DFT results

When As$_{4}$La$_{2}$NiPt$_{3}$ in P$\bar{4}$m2 is calculated with DFT (r2SCAN), the colour CIELAB (L*) is 74, the colour CIELAB (a*) is 0.00, the colour CIELAB (b*) is 2 and the colour CIELAB (C*) is 2.
We ran DFT (r2SCAN) on DyIn6Ni4 in P-6m2 and found that its energy of formation is -0.23 eV per atom.
We ran hybrid DFT (HSE06) on LiGa(SeO3)2 in I-42d and found that its calculated least direct gap is 6.14 eV and its calculated band gap with spin-orbit coupling is 6.10 eV.
When GaHf$_{2}$N in P6$_{3}$/mmc (+0.5% [1$\bar{1}$00] uniaxial strain) is calculated with DFT-PBEsol, the lowest optical phonon at the zone centre (negative if imaginary) is 57.63 cm⁻¹.